DFT results

r2SCAN+rVV10 run on hexagonal Bi2RuSc6 [P-62m, No. 189] (remark: the magnetic order is undecided) finished: total magnetic moment = 0.64 μB/formula unit
r2SCAN+rVV10 run on tetragonal Cd2HgSe4Zn [I-42m, No. 121] finished: total magnetic moment per formula unit = 0.00 μB
r2SCAN+rVV10 run on Tl(SO4)F [C2/c] finished: magnetic moment = 0.00 μB/formula unit
PBE+U run on LiMnP2O7 [P21] finished: total magnetic moment = 4.00 μB/formula unit
LDA run on tetragonal MgMn3S4 [P-4m2, No. 115] finished: magnetic moment = 0.00 μB per formula unit
PBE run on tetragonal GeHfTa2 [I41/amd, No. 141] finished: net magnetic moment = 0.00 μB per formula unit
LDA run on tetragonal Co2Sc3Zn [P4/mmm, No. 123] finished: magnetic moment = 0.00 μB/formula unit
r2SCAN+rVV10 run on tetragonal LaMgPb [I4/mmm, No. 139] finished: net moment = 0.00 μB per formula unit
MS0 run on cubic I6MnRb2 [Fm-3m, No. 225] (remark: other calculations of this phase find no net moment) finished: magnetic moment = 3.00 μB/formula unit
r2SCAN run on hexagonal AlN3Sc2 [P63/mmc, No. 194] finished: total spin moment = 0.00 μB per formula unit
PBE run on K2HfSe3 [C2/c] finished: total spin moment per formula unit = 0.00 μB
rev-vdW-DF2 run on rhombohedral ClErH [R-3m, No. 166] (remark: 4f moments left out) finished: magnetic moment = 0.00 μB per formula unit
PBEsol+SOC run on TiCo3B2 [P6/mmm] finished: total spin moment per formula unit = 0.07 μB
r2SCAN run on monoclinic Cu11Mn13O32 [C2/m, No. 12] finished: total magnetic moment = 38.00 μB per formula unit
revTPSS run on rhombohedral CrO6Sc3 [R-3, No. 148] finished: magnetic moment per formula unit = 3.0 μB
r2SCAN run on cubic Hg2Mn2O7 [Fd-3m, No. 227] finished: magnetic moment per formula unit = 4.00 μB
r2SCAN run on tetragonal Al4Mn4Pt3 [P4/mmm, No. 123] finished: magnetic moment per formula unit = 0.00 μB
r2SCAN+rVV10 run on orthorhombic CoIrS3 [Pna21, No. 33] finished: magnetic moment per formula unit = 0.00 μB
r2SCAN run on Sr2ThIr8PbGe6Si2 [P4/mmm] finished: net moment = 0.00 μB per formula unit
r2SCAN+rVV10 run on monoclinic Bi3S6Sb [P21, No. 4] finished: total spin moment = 0.00 μB/formula unit
r2SCAN0 run on rocksalt potassium fluoride finished: magnetic moment per formula unit = 0.00 μB
r2SCAN+U run on tetragonal MnMoO6Ta [P42nm, No. 102] finished: magnetic moment = 0.00 μB per formula unit
HSE06 run on K3SbSe3 [R3m] finished: total magnetic moment per formula unit = 0.00 μB
PBEsol run on orthorhombic B4Mn2W [Immm, No. 71] finished: net magnetic moment = 3.34 μB/formula unit